Computed values

Crystal  Symmetry  Theory  Remark  Resistivity ρ at 300 K [micro-ohm cm]
tetragonal Ca1 La4 Te5  I4/mmm  r²SCAN  -  40.0
CaYIr4  F-43m  PBEsol  doubtful  127.3
Sc2CoNiAl  Imm2  r²SCAN  -  25.0
tetragonal B2 Ni2 Zr1  I4/mmm  r²SCAN  -  14.6
Ca2PdZn2  Immm  r²SCAN  -  20.0
tetragonal Ag1 W1  P4/nmm  PBEsol  -  16.7
rhombohedral Ag2 Cu3 Ge1  R-3m  r²SCAN  -  12.1
Mn2CoSn3  Cmmm  PBEsol  -  16.0